PBEsol run on hexagonal BaZnSi [P6_3/mmc, No. 194] finished: phonon-limited temperature coefficient of resistivity α (300 K) = 0.36 % per K
PBEsol run on trigonal YAl2Si2 [P-3m1, No. 164] finished: phonon-limited temperature coefficient of resistivity α (300 K) = 0.39 % per K
PBEsol run on Li3Tl [Fm-3m] finished: phonon-limited temperature coefficient of resistivity α (300 K) = 0.37 % per K, phonon-limited resistivity–density product at 300 K = 76.7 μΩ cm g/cm³